C20H28N4NiO14 (P-1) / r2SCAN+rVV10 / single-crystal elastic constant C44 13.5 GPa / single-crystal elastic constant C55 11.3 GPa / single-crystal elastic constant C66 19.4 GPa / single-crystal elastic constant C14 0.7 GPa / single-crystal elastic constant C15 -0.4 GPa / single-crystal elastic constant C16 7.9 GPa
Cu2NiY8 (C2/m) / r2SCAN meta-GGA / single-crystal elastic constant C11 77.8 GPa / single-crystal elastic constant C12 33.5 GPa / single-crystal elastic constant C13 44.4 GPa / single-crystal elastic constant C22 88.2 GPa / single-crystal elastic constant C23 36.2 GPa / single-crystal elastic constant C33 83.0 GPa
CdHgSe2 (Cm) / r2SCAN+rVV10 / single-crystal elastic constant C11 80.6 GPa / single-crystal elastic constant C12 38.1 GPa / single-crystal elastic constant C13 42.8 GPa / single-crystal elastic constant C22 77.0 GPa / single-crystal elastic constant C23 46.4 GPa / single-crystal elastic constant C33 71.1 GPa
Ti2NbPd (P4/mmm) / r2SCAN meta-GGA / single-crystal elastic constant C11 205 GPa / single-crystal elastic constant C12 150 GPa / single-crystal elastic constant C13 112 GPa / single-crystal elastic constant C33 221 GPa / single-crystal elastic constant C44 65.2 GPa / single-crystal elastic constant C66 65.6 GPa
B2Pb2S5 (P41212) / r2SCAN meta-GGA / single-crystal elastic constant C11 76.4 GPa / single-crystal elastic constant C12 32.3 GPa / single-crystal elastic constant C13 24.1 GPa / single-crystal elastic constant C33 64.1 GPa / single-crystal elastic constant C44 15.0 GPa / single-crystal elastic constant C66 22.5 GPa
Ni4PdSe8 (C2/m) / r2SCAN meta-GGA / single-crystal elastic constant C46 -4.1 GPa
double perovskite MnO6Sr2U / r2SCAN+U / single-crystal elastic constant C11 190 GPa / single-crystal elastic constant C12 86.4 GPa / single-crystal elastic constant C13 91.3 GPa / single-crystal elastic constant C22 176 GPa / single-crystal elastic constant C23 86.6 GPa / single-crystal elastic constant C33 178 GPa
AlCr2O7Sr2Y (Ima2) / r2SCAN+U / single-crystal elastic constant C11 155 GPa / single-crystal elastic constant C12 57.6 GPa / single-crystal elastic constant C13 56.8 GPa / single-crystal elastic constant C22 239 GPa / single-crystal elastic constant C23 85.0 GPa / single-crystal elastic constant C33 264 GPa
AgTi2Zn (P4mm) / r2SCAN meta-GGA / single-crystal elastic constant C11 197 GPa / single-crystal elastic constant C12 46.1 GPa / single-crystal elastic constant C13 106 GPa / single-crystal elastic constant C33 147 GPa / single-crystal elastic constant C44 87.2 GPa / single-crystal elastic constant C66 28.6 GPa
Ba4Cu (Cmce) / r2SCAN+rVV10 / single-crystal elastic constant C11 22.8 GPa / single-crystal elastic constant C12 5.9 GPa / single-crystal elastic constant C13 6.1 GPa / single-crystal elastic constant C22 20.1 GPa / single-crystal elastic constant C23 5.3 GPa / single-crystal elastic constant C33 19.9 GPa
CrFeO6Y2 (P21/c) / r2SCAN+U / single-crystal elastic constant C44 121 GPa / single-crystal elastic constant C55 91.8 GPa / single-crystal elastic constant C66 97.1 GPa / single-crystal elastic constant C15 -2.1 GPa / single-crystal elastic constant C25 -1.0 GPa / single-crystal elastic constant C35 3.9 GPa
Cs2GeLi2O4 (P-1) / r2SCAN meta-GGA / single-crystal elastic constant C11 95.4 GPa / single-crystal elastic constant C12 24.0 GPa / single-crystal elastic constant C13 32.3 GPa / single-crystal elastic constant C22 86.7 GPa / single-crystal elastic constant C23 27.7 GPa / single-crystal elastic constant C33 41.1 GPa
La2MnSi2 (C2/m) / r2SCAN meta-GGA / single-crystal elastic constant C11 89.8 GPa / single-crystal elastic constant C12 49.3 GPa / single-crystal elastic constant C13 33.8 GPa / single-crystal elastic constant C22 142 GPa / single-crystal elastic constant C23 31.0 GPa / single-crystal elastic constant C33 137 GPa
Nb2RhTi8 (C2/m) / r2SCAN meta-GGA / single-crystal elastic constant C11 194 GPa / single-crystal elastic constant C12 106 GPa / single-crystal elastic constant C13 88.5 GPa / single-crystal elastic constant C22 192 GPa / single-crystal elastic constant C23 99.6 GPa / single-crystal elastic constant C33 191 GPa
Y2CuZn2 (C2/m) / r2SCAN meta-GGA / single-crystal elastic constant C46 5.3 GPa
bismuth nickelate (BiNiO3) (R3) / r2SCAN+U / single-crystal elastic constant C15 -1.1 GPa
Cl7FeSe (P1) / r2SCAN+U+rVV10 / single-crystal elastic constant C45 0.2 GPa / single-crystal elastic constant C46 -0.6 GPa / single-crystal elastic constant C56 0.0 GPa
LaRhC2 (P41) / r2SCAN meta-GGA / single-crystal elastic constant C16 -0.8 GPa
Ag2Ba4Ir (C2/m) / r2SCAN meta-GGA / single-crystal elastic constant C44 13.7 GPa / single-crystal elastic constant C55 11.9 GPa / single-crystal elastic constant C66 12.9 GPa / single-crystal elastic constant C15 -1.4 GPa / single-crystal elastic constant C25 0.2 GPa / single-crystal elastic constant C35 -1.9 GPa
C9H10NO9Tb (P-1) / r2SCAN+rVV10 / single-crystal elastic constant C11 26.4 GPa / single-crystal elastic constant C12 16.1 GPa / single-crystal elastic constant C13 11.9 GPa / single-crystal elastic constant C22 34.2 GPa / single-crystal elastic constant C23 13.7 GPa / single-crystal elastic constant C33 73.4 GPa
Ba2Ca5 (R-3m) / r2SCAN meta-GGA / single-crystal elastic constant C11 30.0 GPa / single-crystal elastic constant C12 8.7 GPa / single-crystal elastic constant C13 3.3 GPa / single-crystal elastic constant C33 33.4 GPa / single-crystal elastic constant C44 6.5 GPa / single-crystal elastic constant C14 4.9 GPa
Sr2PdCu (P21/m) / r2SCAN meta-GGA / single-crystal elastic constant C46 0.6 GPa
Sc4SiTe3 (P2/c) / r2SCAN meta-GGA / single-crystal elastic constant C44 47.5 GPa / single-crystal elastic constant C55 50.6 GPa / single-crystal elastic constant C66 39.0 GPa / single-crystal elastic constant C15 -12.8 GPa / single-crystal elastic constant C25 9.9 GPa / single-crystal elastic constant C35 -1.3 GPa
CuNiMnS4 (Imma) / r2SCAN meta-GGA / single-crystal elastic constant C44 50.9 GPa / single-crystal elastic constant C55 47.9 GPa / single-crystal elastic constant C66 33.0 GPa
Pt3Rh3W2 (Pm) / r2SCAN meta-GGA / single-crystal elastic constant C46 1.3 GPa
Mn4NiO8 (C2/m) / r2SCAN+U / single-crystal elastic constant C11 137 GPa / single-crystal elastic constant C12 45.1 GPa / single-crystal elastic constant C13 21.3 GPa / single-crystal elastic constant C22 363 GPa / single-crystal elastic constant C23 66.3 GPa / single-crystal elastic constant C33 214 GPa
InO8Rh3Sr2 (R3m) / r2SCAN meta-GGA / single-crystal elastic constant C11 222 GPa / single-crystal elastic constant C12 109 GPa / single-crystal elastic constant C13 78.2 GPa / single-crystal elastic constant C33 184 GPa / single-crystal elastic constant C44 1.6 GPa / single-crystal elastic constant C14 -6.7 GPa
AsLa3Te2 (C2/m) / r2SCAN+rVV10 / single-crystal elastic constant C44 52.2 GPa / single-crystal elastic constant C55 52.5 GPa / single-crystal elastic constant C66 36.6 GPa / single-crystal elastic constant C15 -23.6 GPa / single-crystal elastic constant C25 23.9 GPa / single-crystal elastic constant C35 0.1 GPa
Ga4Sc2Ti3 (P21/c) / r2SCAN meta-GGA / single-crystal elastic constant C46 -7.4 GPa
double perovskite Ba2CoMoO6 / r2SCAN+U / single-crystal elastic constant C11 202 GPa / single-crystal elastic constant C12 109 GPa / single-crystal elastic constant C44 88.2 GPa
UNiGe (Pnma) / r2SCAN meta-GGA / single-crystal elastic constant C11 121 GPa / single-crystal elastic constant C12 51.7 GPa / single-crystal elastic constant C13 66.7 GPa / single-crystal elastic constant C22 196 GPa / single-crystal elastic constant C23 76.1 GPa / single-crystal elastic constant C33 160 GPa
Zn2SnSb2 (I4cm) / r2SCAN+rVV10 / single-crystal elastic constant C11 94.8 GPa / single-crystal elastic constant C12 28.5 GPa / single-crystal elastic constant C13 39.4 GPa / single-crystal elastic constant C33 75.5 GPa / single-crystal elastic constant C44 22.1 GPa / single-crystal elastic constant C66 29.0 GPa